First-principles data

CuSnO3 (copper stannate) [R-3c, no. 167] was studied in r2SCAN+rVV10, where its calculated band gap equals 0.66 eV. Within DFT-r2SCAN, Ba2Au7Bi [P-4m2, no. 115] is found to have a states at the Fermi level per eV per atom of its element (Ba 5d) of 0.28, a states at the Fermi level per eV per atom of its element (Au 5d) of 0.063, a states at the Fermi level per eV per atom of its element (Bi 6s) of 0.025 and a states at the Fermi level per eV per atom of its element (Bi 6p) of 0.59.